Calculated properties

Calculations on La2BeNiO5 (space group Imma) with r2SCAN+U yield a volume of the conventional unit cell of 432.0 Å³ and a number of formula units Z of 4.

Calculations on ZnMoCl4 (space group C2/m) with r2SCAN+U+rVV10 yield a volume of the conventional unit cell of 625.7 Å³, a number of atoms in the cell of 24 and a volume per atom of 26.07 Å³.

With PBE, we obtain for alpha-tantalum a volume of the conventional unit cell (2 atoms) of 36.62 Å³.

With RPBE, we obtain for α′-FeCo a volume of the conventional unit cell (2 atoms) of 23.82 Å³.